Task: estimate the DFT-PBE result for Pb2ZrHfO6 (space group P4mm).
Answer: cell volume V 147.4 Å³, number of atoms in the cell 10 and volume per atom 14.74 Å³

Task: estimate the DFT-PBEsol result for Si2CGe (space group P63mc).
Answer: unit cell volume 120.3 Å³ and number of formula units Z 2

Q: What does DFT-r2SCAN give for Be2Si2As3P (space group C2)?
A: The volume of the conventional unit cell (16 atoms) is 293.4 Å³ and the volume per atom is 18.34 Å³.

Q: What does DFT-r2SCAN give for W4Si3 (space group P4/nmm)?
A: The volume of the unit cell is 200.5 Å³ and the number of atoms in the cell is 14.

Q: What does optB88-vdW give for AgPdBr6 (space group C2/m)?
A: The cell volume (Z = 2) is 434.9 Å³.

Task: estimate the DFT-r2SCAN result for Al3Ir2NiHfSc2 (space group Amm2).
Answer: volume of the unit cell (18 atoms) 297.2 Å³ and volume per atom 16.51 Å³

Q: What does MACE-MPA-0 (machine-learned potential) give for Pt3Rh (space group Pmmn)?
A: The unit cell volume is 123.6 Å³ and the number of formula units Z is 2.

Q: What does DFT-r2SCAN give for Ru3Ti3C2N4 (space group P3m1)?
A: The unit-cell volume is 120.7 Å³ and the number of atoms in the cell is 12.

Q: What does DFT (LDA) give for VO (vanadium monoxide) (space group P4/nmm)?
A: The volume of the unit cell (4 atoms) is 33.57 Å³.

Task: estimate the r2SCAN+rVV10 result for La2H2ICl3 (space group P3m1).
Answer: conventional cell volume 194.9 Å³ and number of atoms in the cell 8

Task: estimate the DFT (LDA) result for PbCu2Mg3 (space group P4/mmm).
Answer: unit cell volume 107.5 Å³ and number of formula units Z 1

Task: estimate the DFT-PBEsol result for GaRh2Zr (space group Immm).
Answer: volume of the conventional unit cell (8 atoms) 122.0 Å³

Q: What does BEEF-vdW give for Ag2Zn6B (space group Fm-3m)?
A: The unit cell volume (36 atoms) is 563.3 Å³.

Task: estimate the PET-MAD-S 1.6 (machine-learned potential) result for Al7GaN4P4 (space group P1).
Answer: conventional cell volume 237.1 Å³, number of formula units Z 1 and volume per atom 14.82 Å³

Q: What does vdW-DF2 give for Ga3AgSc2 (space group P3m1)?
A: The conventional cell volume (6 atoms) is 121.9 Å³.

Q: What does DFT-HSE06 give for In2CO (space group I-42d)?
A: The unit cell volume (16 atoms) is 260.6 Å³.

Q: What does MACE-MPA-0 (machine-learned potential) give for TiRu3 (space group P63/mmc)?
A: The conventional cell volume is 113.6 Å³ and the number of atoms in the cell is 8.

Q: What does DFT-r2SCAN give for ZnPdPtSc (space group I-4m2)?
A: The volume of the conventional unit cell is 125.5 Å³ and the number of formula units Z is 2.

Q: What does DFT-PBEsol give for GaSiGe2C3N (space group Pm)?
A: The cell volume (8 atoms) is 90.89 Å³.

Q: What does DFT-PBE give for BiInLiCl (space group P-6m2)?
A: The cell volume (4 atoms) is 136.6 Å³.

Q: What does DFT-PBEsol give for Ir2Ti3Zr3 (space group R32)?
A: The conventional cell volume (hexagonal axes) is 413.7 Å³ and the number of atoms in the cell is 24.

Q: What does DFT-HSE06 give for Li8SnPbO8 (space group Amm2)?
A: The cell volume (36 atoms) is 384.3 Å³ and the volume per atom is 10.67 Å³.

Task: estimate the DFT-PBEsol result for AuFeCaSi2 (space group I-4m2) (remark: not the ground state).
Answer: cell volume V (10 atoms) 167.1 Å³ and volume per atom 16.71 Å³

Q: What does DFT-PBE give for WC-type molybdenum monocarbide?
A: The unit cell volume (Z = 1) is 20.83 Å³.

Q: What does PET-OMAD-S (machine-learned potential) give for HgMgSe2 (space group Pmn21)?
A: The volume of the conventional unit cell is 219.3 Å³ and the number of formula units Z is 2.

Task: estimate the DFT-PBEsol result for SiSeS (space group I212121).
Answer: cell volume (12 atoms) 282.4 Å³

Task: estimate the DFT-PBEsol result for PbCrF6 (space group R-3m).
Answer: unit-cell volume (hexagonal axes, Z = 3) 303.2 Å³ and volume per atom 12.63 Å³

Task: estimate the DFT-PBEsol result for Mg2SiGeP4 (space group I-4).
Answer: volume of the unit cell 340.9 Å³ and number of atoms in the cell 16

Q: What does DFT-r2SCAN give for Fe4Ge3 (space group R-3m)?
A: The cell volume V (hexagonal axes, 63 atoms) is 871.9 Å³.

Q: What does MACE-MPA-0 (machine-learned potential) give for CdCl2 (cadmium chloride) (space group P42/mnm)?
A: The cell volume V (Z = 2) is 160.9 Å³.

Task: estimate the MACE-MPA-0 (machine-learned potential) result for LiNbF6 (lithium hexafluoroniobate) (space group R-3) (remark: doubtful).
Answer: conventional cell volume (hexagonal axes, Z = 3) 390.6 Å³

Task: estimate the MACE-MPA-0 (machine-learned potential) result for tetragonal SrTiO3 (space group I4/mcm).
Answer: conventional cell volume (20 atoms) 245.0 Å³